Calculated properties

Task: estimate the r2SCAN result for YB2C in Pbam.
Answer: average Bader charge of Y 1.76 e, average Bader charge of B 0.38 e and average Bader charge of C -2.52 e

Q: What does r2SCAN give for IrCaBO5 in P-1?
A: The average Bader charge of Ca is 1.62 e, the average Bader charge of Ir is 2.06 e, the average Bader charge of B is 2.42 e and the average Bader charge of O is -1.22 e.

Q: What does r2SCAN+rVV10 give for ordered Hf0.75Zr0.25Bi in Pmmn?
A: The average Bader charge of Hf is 1.01 e, the average Bader charge of Zr is 1.11 e and the average Bader charge of Bi is -1.03 e.

Task: estimate the r2SCAN+U result for La2NiIrO6 in P-1.
Answer: average Bader charge of La 2.15 e, average Bader charge of Ni 1.35 e, average Bader charge of Ir 1.69 e and average Bader charge of O -1.22 e

Q: What does r2SCAN give for GaLi2H5 in I41/amd?
A: The average Bader charge of Li is 0.89 e, the average Bader charge of Ga is 1.15 e and the average Bader charge of H is -0.59 e.

Task: estimate the r2SCAN result for FeLa3C3 in Cmcm.
Answer: average Bader charge of La 1.47 e, average Bader charge of Fe 0.41 e and average Bader charge of C -1.61 e

Task: estimate the r2SCAN+U+rVV10 result for Fe4(C2O4)(PO4)2·2H2O in P21/c.
Answer: average Bader charge of Fe 1.53 e, average Bader charge of H 0.65 e, average Bader charge of C 1.76 e, average Bader charge of P 3.87 e and average Bader charge of O -1.42 e

Task: estimate the r2SCAN result for double perovskite RuHoSr2O6.
Answer: average Bader charge of Sr 1.62 e, average Bader charge of Ho 2.14 e, average Bader charge of Ru 2.15 e and average Bader charge of O -1.26 e

Q: What does r2SCAN+rVV10 give for TaTe3 in P21/m?
A: The average Bader charge of Ta is 1.38 e and the average Bader charge of Te is -0.46 e.

Task: estimate the r2SCAN+rVV10 result for RhBa5Sb2 in Pbam.
Answer: average Bader charge of Ba 1.12 e, average Bader charge of Rh -1.88 e and average Bader charge of Sb -1.86 e

Q: What does r2SCAN give for Sn2CoSc3 in Pnma?
A: The average Bader charge of Sc is 1.43 e, the average Bader charge of Co is -1.07 e and the average Bader charge of Sn is -1.61 e.

Q: What does r2SCAN give for PuTh3Sr3N8 in R-3m?
A: The average Bader charge of Sr is 1.48 e, the average Bader charge of Th is 2.37 e, the average Bader charge of Pu is 2.14 e and the average Bader charge of N is -1.71 e.

Q: What does r2SCAN give for IrTiInO6 in P42nm?
A: The average Bader charge of In is 2.02 e, the average Bader charge of Ti is 2.37 e, the average Bader charge of Ir is 2.13 e and the average Bader charge of O is -1.09 e.

Task: estimate the r2SCAN+rVV10 result for BiSb7Te12 in C2/m.
Answer: average Bader charge of Bi 0.76 e, average Bader charge of Sb 0.60 e and average Bader charge of Te -0.41 e

Q: What does r2SCAN give for AgAsS2 in C2/c?
A: The average Bader charge of Ag is 0.43 e, the average Bader charge of As is 0.87 e and the average Bader charge of S is -0.65 e.

Q: What does r2SCAN give for Ga3PdZr2 in Cm?
A: The average Bader charge of Zr is 1.45 e, the average Bader charge of Pd is -1.25 e and the average Bader charge of Ga is -0.55 e.